Simulation summary

We ran r2SCAN+rVV10 shifted to the HSE06 gap on cesium lead chloride (Cs4PbCl6) (R-3c) and found that its n(E ⊥ c) at 589 nm is 1.75 and its nc(589 nm) is 1.76.
We ran r2SCAN+rVV10 on ruthenium diarsenide (101) on top of tin selenide (010) (Cmcm) and found that its work of separation (WoS) is 1.31 J m⁻², its shortest interfacial contact distance is 2.68 Å and its potential step due to the interface dipole is 0.60 eV.
When TlTa3O6(SeO3)2 (P-3m1) is calculated with r²SCAN, the bulk modulus B0 is 64 GPa.
We ran r2SCAN+rVV10 on Cd4Te3Se (P-43m) and found that its crystallographic density Dx is 5.74 g/cm³, its energy above the convex hull of competing phases is 11 meV per atom and its cohesion energy is 2.50 eV per atom.
We ran HSE06 on a Li–Ti defect pair (Li_{Mg}–Ti_{Mg}) in MgO (magnesium monoxide) and found that its pairing energy for p-type limit, EF = Ev (positive if bound) is 0.59 eV, its pairing energy for EF = Ev + Eg/2 (positive if bound) is 0.80 eV, its pairing energy for n-type limit, EF = Ec (positive if bound) is 0.08 eV and its pairing energy for neutral defects (positive if bound) is 5.11 eV.
When Ti2Au2AlGa (P-4m2) is calculated with r²SCAN (remark: doubtful), the electron effective mass m* is 0.78 mₑ.
We ran GFN1-xTB (tight binding) on Ge5Si4C (Imm2) and found that its DOS near EF (about ±0.2 eV) is 0.081 states/eV per atom.
We ran HSE06 with spin–orbit coupling on positive charge carriers (holes) in β-zinc(II) oxalate and found that its peak relaxation-time-normalized power factor at 300 K is 25 ×10¹⁰ W/(m K² s), its peak relaxation-time-normalized power factor at 600 K is 47 ×10¹⁰ W/(m K² s) and its peak relaxation-time-normalized power factor at 900 K is 61 ×10¹⁰ W/(m K² s).
We ran r2SCAN+rVV10 on Pb(AsF6)F (P-1) and found that its As–F nearest-neighbor distance is 1.73 Å and its Pb–F nearest-neighbor distance is 2.29 Å.
We ran r²SCAN on Ir2TaIn intermetallic (P4/mmm) and found that its per-atom electron population of the occupied In(5p) states is 2.2 and its occupied In 5p band center relative to the Fermi level is -4.70 eV.
We ran r²SCAN on Tl2NpO2F4 (C2/m) and found that its energy above hull (E_hull) is 0.0 meV per atom, its cohesion energy is 4.68 eV per atom, its crystallographic density Dx is 7.81 g/cm³ and its ΔEf with SOC is -2.681 eV per atom.
We ran HSE06 on a Ca–Mg defect pair (Ca_{Ga}–Mg_{Ga}) in GaN (gallium mononitride) and found that its pairing energy for EF = Ev + Eg/2 (positive if bound) is -0.52 eV, its pairing energy for n-type limit, EF = Ec (positive if bound) is -0.52 eV and its pairing energy for neutral defects (positive if bound) is 0.52 eV.